Simulation summary

Ca1 Pd2 Sr1 Zn1 (Imm2, no. 44), (001) slab, terminated by Sr over Pd2Zn
functional: r2SCAN meta-GGA
work function: 2.24 eV